amorphous zinc tin tungsten oxide (Sn/(Zn+Sn+W) = 0.34, W/(Zn+Sn+W) = 0.1) was studied in r2SCAN with HSE06's shift (remark: a learned potential made the glass), where its theoretical Tauc gap equals 2.994 eV and its refractive index at 633 nm equals 2.064.

Within r2SCAN with HSE06's shift, amorphous zirconium niobium oxide (Zr₀.₉₄Nb₀.₀₆O₂.₀₃) (remark: a learned potential made the glass) is found to have a theoretical Tauc gap of 4.700 eV and a refractive index at 633 nm of 2.204.

amorphous hafnium tantalum oxide (Ta/(Hf+Ta) = 0.39) was studied in r2SCAN with HSE06's shift (remark: a learned potential made the glass), where its theoretical Tauc gap equals 4.933 eV and its refractive index at 633 nm equals 2.122.

amorphous boron silicon yttrium oxide (Si/(B+Si+Y) = 0.32, Y/(B+Si+Y) = 0.31) was studied in r2SCAN with HSE06's shift (remark: a learned potential made the glass), where its theoretical Tauc gap equals 6.65 eV and its refractive index at 633 nm equals 1.680.

Within r2SCAN with HSE06's shift, amorphous BAlSiON (20 at.% B, 12.2 at.% Al, 11.3 at.% Si, 28.3 at.% O and 28.3 at.% N) (remark: a learned potential made the glass) is found to have a theoretical Tauc gap of 5.040 eV and a refractive index at 633 nm of 1.760.

Within r2SCAN with HSE06's shift, amorphous silicon zinc aluminum oxide (Zn/(Si+Zn+Al) = 0.36, Al/(Si+Zn+Al) = 0.17) (remark: a learned potential made the glass) is found to have a theoretical Tauc gap of 4.614 eV and a refractive index at 633 nm of 1.615.

amorphous Te-Ge-Sb-Se (25 at.% Ge, 25 at.% Sb and 24 at.% Se, balance Te) was studied in r2SCAN with HSE06's shift (remark: a learned potential made the glass; this method failed a lab check: Tauc gap, between like materials), where its theoretical Tauc gap equals 0.674 eV.

amorphous silicon strontium oxide (Si₀.₉₂Sr₀.₀₈O₁.₉₂) was studied in r2SCAN with HSE06's shift (remark: a learned potential made the glass), where its theoretical Tauc gap equals 7.21 eV and its refractive index at 633 nm equals 1.490.

Within r2SCAN with HSE06's shift, amorphous ZrAlON (33.1 at.% Zr, 3.3 at.% Al, 49 at.% O and 14.6 at.% N) (remark: a learned potential made the glass) is found to have a theoretical Tauc gap of 3.610 eV and a refractive index at 633 nm of 2.360.

Within r2SCAN with HSE06's shift, amorphous Te-Sb-P (13 at.% Sb and 11 at.% P, balance Te) (remark: a learned potential made the glass; this method failed a lab check: Tauc gap, between like materials) is found to have a theoretical Tauc gap of 0.447 eV.

Within r2SCAN with HSE06's shift, amorphous La47Sr30Al12Si11 oxide (remark: a learned potential made the glass) is found to have a theoretical Tauc gap of 5.228 eV and a refractive index at 633 nm of 1.904.

amorphous hafnium zirconium aluminum oxide (Hf₀.₈Zr₀.₁₁Al₀.₀₉O₁.₉₅₅) was studied in r2SCAN with HSE06's shift (remark: a learned potential made the glass), where its theoretical Tauc gap equals 5.411 eV and its refractive index at 633 nm equals 2.072.

amorphous Se-Te-As (35 at.% Te and 23 at.% As, balance Se) was studied in r2SCAN with HSE06's shift (remark: a learned potential made the glass; this method failed a lab check: Tauc gap, between like materials), where its theoretical Tauc gap equals 0.874 eV.

amorphous Te-Ge-Se-Ga (19 at.% Ge, 12 at.% Se and 11 at.% Ga, balance Te) was studied in r2SCAN with HSE06's shift (remark: a learned potential made the glass; this method failed a lab check: Tauc gap, between like materials), where its theoretical Tauc gap equals 0.759 eV.

amorphous Ge68Ti32 oxide was studied in r2SCAN with HSE06's shift (remark: a learned potential made the glass), where its theoretical Tauc gap equals 4.70 eV and its refractive index at 633 nm equals 1.830.

amorphous germanium tin indium zinc oxide (Sn/(Ge+Sn+In+Zn) = 0.27, In/(Ge+Sn+In+Zn) = 0.23, Zn/(Ge+Sn+In+Zn) = 0.21) was studied in r2SCAN with HSE06's shift (remark: a learned potential made the glass), where its theoretical Tauc gap equals 2.623 eV and its refractive index at 633 nm equals 1.979.

amorphous As44Te37S19 was studied in r2SCAN with HSE06's shift (remark: a learned potential made the glass; this method failed a lab check: Tauc gap, between like materials), where its theoretical Tauc gap equals 0.920 eV.

amorphous Bi22Ta17Te61 oxide was studied in r2SCAN with HSE06's shift (remark: a learned potential made the glass), where its theoretical Tauc gap equals 3.629 eV and its refractive index at 633 nm equals 2.244.

amorphous titanium zirconium silicon oxide (Ti₀.₆₅Zr₀.₂₇Si₀.₀₈O₂) was studied in r2SCAN with HSE06's shift (remark: a learned potential made the glass), where its theoretical Tauc gap equals 4.045 eV and its refractive index at 633 nm equals 2.307.

amorphous ITO (Sn:In = 59:41) was studied in r2SCAN with HSE06's shift (remark: a learned potential made the glass), where its theoretical Tauc gap equals 2.149 eV and its refractive index at 633 nm equals 2.092.

amorphous niobium germanium titanium lanthanum oxide (Ge/(Nb+Ge+Ti+La) = 0.17, Ti/(Nb+Ge+Ti+La) = 0.17, La/(Nb+Ge+Ti+La) = 0.15) was studied in r2SCAN with HSE06's shift (remark: a learned potential made the glass), where its theoretical Tauc gap equals 4.287 eV and its refractive index at 633 nm equals 2.116.

amorphous BYSiON (16.1 at.% B, 14.4 at.% Y, 11.9 at.% Si, 33.4 at.% O and 24.2 at.% N) was studied in r2SCAN with HSE06's shift (remark: a learned potential made the glass), where its theoretical Tauc gap equals 4.520 eV and its refractive index at 633 nm equals 1.925.

amorphous Se-Si-Te-Ge (19 at.% Si, 17 at.% Te and 10 at.% Ge, balance Se) was studied in r2SCAN with HSE06's shift (remark: a learned potential made the glass; this method failed a lab check: Tauc gap, between like materials), where its theoretical Tauc gap equals 1.307 eV.

Within r2SCAN with HSE06's shift, amorphous Si5Se95 (remark: a learned potential made the glass; this method failed a lab check: Tauc gap, between like materials) is found to have a theoretical Tauc gap of 1.471 eV.

amorphous Te-Se-Ge (33 at.% Se and 30 at.% Ge, balance Te) was studied in r2SCAN with HSE06's shift (remark: a learned potential made the glass; this method failed a lab check: Tauc gap, between like materials), where its theoretical Tauc gap equals 0.886 eV.